First-principles data

Q: What does HSE06 hybrid DFT give for RbCrMo₂O₈ (rubidium chromium molybdenum oxide) (space group P-3m1)?
A: The calculated min. direct gap is 4.30 eV.